Within r2SCAN+rVV10, C₁₀H₁₄ClNO₃ (P2₁) is found to have an electron effective mass of 20.00 mₑ.
Rb₂Ac₂PaS₆ (C2/m) was studied in r2SCAN+rVV10, where its electron effective mass equals 3.40 mₑ.
KH2PO4 (P-1) was studied in DFT-r2SCAN, where its electron effective mass equals 0.53 mₑ.
Within sX-LDA, ordered Cs₀.₅K₀.₅Te₀.₅Se₀.₅ (P3m1) is found to have an electron effective mass of 0.30 mₑ.
Within mTASK, Lu₂SSe₂ (Immm) is found to have an electron effective mass of 0.42 mₑ.
Within WC, cubic perovskite NaNbO₃ (4 GPa) (remark: doubtful) is found to have an electron effective mass of 0.38 mₑ.
Within DFT-r2SCAN, Sr3ZnSi2 (P21/c) is found to have an electron effective mass of 2.00 mₑ.
Within rev-vdW-DF2, a sheet of Janus SnSSe (P3m1) (1 layer) is found to have an electron effective mass of 0.35 mₑ.
Within r2SCAN+U, Ca₃Fe₂Mo₂O₁₂ (P1) is found to have an electron effective mass of 2.30 mₑ.
Within DFT-r2SCAN, CuMg₂WO₆ (P1) is found to have an electron effective mass of 18.00 mₑ.
A sheet of AlGeTe3 (P-31m) (2 layers) was studied in HISS, where its electron effective mass equals 0.48 mₑ.
Within rSCAN, Ba₃Pb₅O₈ (I4mm) is found to have an electron effective mass of 0.92 mₑ.
Within r2SCAN+rVV10, Be(IO₃)₂ (C2/c) is found to have an electron effective mass of 1.80 mₑ.
Within r2SCAN+rVV10, Rb₄InBr₅ (I4) is found to have an electron effective mass of 0.62 mₑ.
ordered AuIn₀.₅Al₀.₅Te₂ (I4̄) was studied in r2SCAN+rVV10, where its electron effective mass equals 0.04 mₑ.
Within DFT-PBEsol, RbAlSbH (P6₃mc) (remark: doubtful) is found to have an electron effective mass of 0.37 mₑ.
Within r2SCAN+rVV10, Tl2PdICl3 (Amm2) is found to have an electron effective mass of 0.72 mₑ.
Within r2SCAN+rVV10, Cd₃AsIBr₂ (Pm) is found to have an electron effective mass of 0.18 mₑ.
C₂₀H₁₄S₂ (P2₁/c) was studied in r2SCAN+D3(BJ), where its electron effective mass equals 2.22 mₑ.
ordered RbI₀.₅Br₀.₅ (R3̄m) was studied in r2SCAN+rVV10, where its electron effective mass equals 0.37 mₑ.
Cs2SbOF5 (I4mm) was studied in DFT-r2SCAN, where its electron effective mass equals 0.77 mₑ.
K₂NdIO₆ (Fm3̄m) was studied in DFT-r2SCAN, where its electron effective mass equals 0.48 mₑ.
BeCd₅Te₆ (R3) was studied in DFT-PBEsol, where its electron effective mass equals 0.09 mₑ.
C₁₆H₁₈ClNO₂ (P2₁) was studied in r2SCAN+rVV10, where its electron effective mass equals 5.30 mₑ.
Li₃Pb₂US₆ (C2/m) was studied in DFT-r2SCAN, where its electron effective mass equals 17.00 mₑ.
Within DFT-r2SCAN, CuAgAl₂S₃Te (Cm) is found to have an electron effective mass of 0.24 mₑ.
Within r2SCAN+rVV10, K4P2S6 (P21/c) is found to have an electron effective mass of 1.80 mₑ.
Within DFT-r2SCAN, CaHg₄F₁₀ (I4/m) is found to have an electron effective mass of 0.41 mₑ.
CCl₂F₃I (Cmce) (+1.2% uniaxial deformation along [001]) was studied in HSE06+D3(BJ) (remark: doubtful: the result may have an error that comes from the set-up or the analysis), where its electron effective mass equals 3.32 mₑ.
Within BLYP, elpasolite Cs2NaYBr6 (Fm-3m) (+0.8% biaxial strain in the (001) plane) (remark: doubtful) is found to have an electron effective mass of 1.68 mₑ.
Ba₃CdRuO₆ (R3̄c) was studied in DFT-r2SCAN, where its electron effective mass equals 2.00 mₑ.
Na2LiIBr6 (P1) was studied in r2SCAN+rVV10, where its electron effective mass equals 3.20 mₑ.